Simulation summary

We ran r²SCAN on Fe2Li2KRb3F12 (203) (P4/nmm) and found that its surface energy is 0.45 J m-2.
We ran r²SCAN+rVV10 on Ge4SeS3 (P-1) and found that its max. phonon frequency is 326 cm⁻¹, its arithmetic mean of the phonon frequencies is 170 cm⁻¹, its Debye temperature from the mean phonon frequency is 326 K, its widest phononic band gap is 31 cm⁻¹, its ZPE is 31.6 meV/atom and its constant-volume specific heat (Cv, 298 K) is 0.401 J g⁻¹ K⁻¹.
When Nb3Cr2N6 (P63/mcm) is calculated with r²SCAN, the average volume per atom is 10.5 Å³ per atom.
When VO5As (Cc) is calculated with r²SCAN, the calculated lowest direct bandgap is 2.95 eV.
When Sc3LuO6 (P21/m) is calculated with r²SCAN, the formation energy per atom is -3.78 eV/atom.
When Ge2SSe (Pmn21) (ε_biax = +0.8% in the (010) plane) is calculated with DFT-LDA (remark: doubtful: it relaxed to a cell whose proportions differ from the given one's by over 8%), the conduction-band effective mass is 0.19 m_e.
We ran r²SCAN on Zr6Li6HCl18 (P1) and found that its B_0 is 24 GPa.
We ran r²SCAN on Al2Au2Ca (I4/mmm) and found that its density of states at the Fermi level with spin-orbit coupling is 0.43 per eV per atom.